Computed values

When antiperovskite Fe$_3$ZnN is calculated with PBE (remark: doubtful), the cell volume V (Z = 1) is 53.45 Å³.